Calculated properties

When TlAgO2 (P63/mmc) is calculated with r2SCAN+rVV10, the unit-cell volume is 128.3 Å³ and the number of formula units Z is 2.
When MgScV2N (P4/mmm) is calculated with MS-PBEl, the unit-cell volume is 72.53 Å³, the number of formula units Z is 1 and the volume per atom is 14.51 Å³.
We ran DFT (r2SCAN) on Zn2PdO3 (P42/mmc) and found that its unit-cell volume (12 atoms) is 145.1 Å³ and its volume per atom is 12.09 Å³.
When Cd6HgTe7 (R3m) is calculated with DFT (PBEsol), the unit-cell volume (hexagonal axes, 42 atoms) is 1446 Å³.
We ran DFT (r2SCAN) on ordered MgCdSn0.5Si0.5O4 (Imm2) and found that its unit-cell volume (28 atoms) is 326.9 Å³ and its volume per atom is 11.67 Å³.
We ran PET-MAD-S 1.6 (machine-learned potential) on orthorhombic dimolybdenum carbide and found that its unit-cell volume (Z = 4) is 149.2 Å³.
We ran DFT (PBEsol) on Cs2TiF6 (cesium hexafluorotitanate) (P-3m1) and found that its unit-cell volume (Z = 1) is 163.7 Å³ and its volume per atom is 18.19 Å³.
When LiRh2NbO6 (C2/m) is calculated with DFT (r2SCAN), the unit-cell volume (20 atoms) is 237.2 Å³.
We ran LAK on GaNbO4 (gallium niobate) (F-43m) and found that its unit-cell volume (24 atoms) is 620.9 Å³ and its volume per atom is 25.87 Å³.
We ran DFT (r2SCAN) on Na2UHfN4 (P2/m) and found that its unit-cell volume is 109.8 Å³, its number of formula units Z is 1 and its volume per atom is 13.73 Å³.
We ran DFT (PBEsol) on LuCo2In (Pmma) and found that its unit-cell volume is 132.9 Å³ and its number of atoms in the cell is 8.
We ran rVV10 on HfZrSn2S8 (Cm) and found that its unit-cell volume is 563.0 Å³ and its number of formula units Z is 2.
We ran hybrid DFT (HSE06) on Hf2TiNi4Ge4 (Immm) and found that its unit-cell volume (Z = 2) is 316.3 Å³.
When ScCu2Zn2Ga (Cmmm) is calculated with DFT (r2SCAN), the unit-cell volume is 178.0 Å³, the number of atoms in the cell is 12 and the volume per atom is 14.83 Å³.
When RbMgSbI6 (P312) is calculated with AM05, the unit-cell volume (9 atoms) is 425.7 Å³.
When CaDyLuTa2WN6 (C2221) is calculated with DFT (r2SCAN), the unit-cell volume (Z = 4) is 557.3 Å³.
We ran DFT (LDA) on ordered Ge0.625Si0.375 (Amm2) and found that its unit-cell volume (16 atoms) is 334.3 Å³ and its volume per atom is 20.89 Å³.
When Tl2InGaTe4 (C2/c) is calculated with r2SCAN+rVV10, the unit-cell volume is 2205 Å³, the number of formula units Z is 8 and the volume per atom is 34.46 Å³.
When MgSc2Se (R-3m) is calculated with DFT (PBEsol), the unit-cell volume (hexagonal axes, Z = 3) is 267.7 Å³ and the volume per atom is 22.31 Å³.
We ran PBE+U on Hg2NiOF4 (Cmc21) and found that its unit-cell volume is 556.2 Å³ and its number of atoms in the cell is 32.
When ordered Si0.75Ge0.25 (P-4m2) is calculated with PET-OMat-S (machine-learned potential), the unit-cell volume (4 atoms) is 84.51 Å³.
We ran PET-OMat-S (machine-learned potential) on MoPd3Si5 (P3m1) and found that its unit-cell volume is 147.3 Å³ and its number of formula units Z is 1.
When olivine-type Mg2GeSe4 is calculated with DFT (r2SCAN), the unit-cell volume (Z = 4) is 670.3 Å³ and the volume per atom is 23.94 Å³.
We ran optB88-vdW on Ba4Zn3AgGe4 (I-42m) and found that its unit-cell volume is 643.9 Å³ and its number of formula units Z is 2.